Computed values

- Rh4ZrMg3 (space group R-3m, rhombohedral): PBEsol conventional cell volume (hexagonal axes) 366.5 Å³, number of atoms in the cell 24
- ScInAl2N4 (space group P3m1): r2SCAN unit cell volume 101.5 Å³, number of atoms in the cell 8
- CoSCl8 (space group I2_12_12_1, orthorhombic): r2SCAN unit cell volume 2054 Å³, number of formula units Z 8
- Zn2CuRu (space group Fm-3m, cubic): r2SCAN unit cell volume 207.1 Å³, number of formula units Z 4
- SnCuAu2 (space group Fm-3m, cubic): PET-OMat-S (machine-learned potential) conventional cell volume 292.1 Å³, number of formula units Z 4
- ZrHf2Te4SSe (space group Cm, monoclinic): HSE06+D3(BJ) unit cell volume 475.0 Å³, number of formula units Z 2
- MnSrGe (space group P4/nmm, tetragonal): PBEsol unit cell volume (6 atoms) 142.4 Å³
- PtPdLa2Sb2 (space group P3m1, trigonal): r2SCAN+rVV10 unit cell volume 150.6 Å³, number of formula units Z 1